| compound | symmetry | functional | result | measured |
|---|---|---|---|---|
| tetragonal ordered Mg0.5Cd0.5Te | P-4m2 | r2SCAN+rVV10 | energy above the convex hull 3 meV per atom; atomisation energy per atom 2.81 eV atom⁻¹; theoretical density 4.79 g cm⁻³; formation energy with SOC -0.762 eV atom⁻¹ | - |
| monoclinic CsRb2NpCl6 | P21/c | r2SCAN+U | energy above the convex hull 31 meV per atom; theoretical density 3.36 g cm⁻³ | - |
| trigonal BaPdSeO6 | P312 | DFT-r2SCAN | energy above the convex hull 113 meV per atom; atomisation energy per atom 4.14 eV atom⁻¹; theoretical density 5.41 g cm⁻³ | - |
| triclinic C15H11ClLiN3O4 | P-1 | r2SCAN+rVV10 | energy above the convex hull 471 meV per atom; atomisation energy per atom 4.96 eV atom⁻¹; theoretical density 1.63 g cm⁻³ | - |
| orthorhombic Cs2Co2Mo3O12 | P212121 | r2SCAN+U | energy above the convex hull 0.0 meV per atom; theoretical density 4.47 g cm⁻³ | - |
| Ag2CdSiSe4 | I-42m | r2SCAN+rVV10 | energy above the convex hull 30 meV per atom; atomisation energy per atom 3.32 eV atom⁻¹; theoretical density 5.52 g cm⁻³ | - |
| monoclinic K2S2O7 | C2/c | DFT-r2SCAN | energy above the convex hull 0.0 meV per atom; atomisation energy per atom 4.31 eV atom⁻¹; theoretical density 2.58 g cm⁻³ | density 2.512 g/cm³ (monoclinic) |
| monoclinic Al2RhBr8 | C2/m | r2SCAN+rVV10 | energy above the convex hull 61 meV per atom; atomisation energy per atom 3.27 eV atom⁻¹; theoretical density 4.02 g cm⁻³ | - |
| monoclinic KTlSnTe2 | C2/m | r2SCAN+rVV10 | energy above the convex hull 92 meV per atom; atomisation energy per atom 2.88 eV atom⁻¹; theoretical density 5.47 g cm⁻³; formation energy with SOC -0.506 eV atom⁻¹ | - |
| orthorhombic Ba14SrPd | Amm2 | DFT-r2SCAN | energy above the convex hull 58 meV per atom; atomisation energy per atom 2.19 eV atom⁻¹; theoretical density 3.56 g cm⁻³ | - |
| SnO2 | I4/m | DFT-r2SCAN | energy above the convex hull 107 meV per atom; atomisation energy per atom 4.74 eV atom⁻¹; theoretical density 5.53 g cm⁻³; formation energy with SOC -1.754 eV atom⁻¹ | SnO2 (P42/mnm): cohesive energy 1381.1 kJ/mol, or 4.7714 eV per atom (atomisation enthalpy at 298 K); SnO2 (rutile, P42/mnm): formation enthalpy -138.8 kcal/mol, or -2.006 eV/atom; SnO2 (tetragonal, P42/mnm): density 6.85 g/cm³ (298 K) |
| triclinic Li7CmO6 | P1 | DFT-r2SCAN | energy above the convex hull 51 meV per atom; atomisation energy per atom 4.38 eV atom⁻¹; theoretical density 4.62 g cm⁻³; net magnetic moment 5 μB per formula unit; formation energy with SOC -2.131 eV atom⁻¹ | - |
| Sb2P5O16 | Pc | DFT-r2SCAN | energy above the convex hull 54 meV per atom; atomisation energy per atom 4.96 eV atom⁻¹; theoretical density 2.87 g cm⁻³; formation energy with SOC -2.022 eV atom⁻¹ | - |
| tetragonal ZrSnO4 | I-4m2 | DFT-r2SCAN | energy above the convex hull 86 meV per atom; atomisation energy per atom 6.11 eV atom⁻¹; theoretical density 5.39 g cm⁻³; formation energy with SOC -2.716 eV atom⁻¹ | - |
| orthorhombic PuCl5F | Imm2 | r2SCAN+rVV10 | energy above the convex hull 181 meV per atom; atomisation energy per atom 3.32 eV atom⁻¹; theoretical density 3.58 g cm⁻³; formation energy with SOC -1.754 eV atom⁻¹ | - |
| Cm(SO4)(OH) | P21/c | DFT-r2SCAN | energy above the convex hull 0.0 meV per atom; atomisation energy per atom 5.11 eV atom⁻¹; theoretical density 6.57 g cm⁻³; net magnetic moment 0.00 μB per formula unit; formation energy with SOC -2.189 eV atom⁻¹ | - |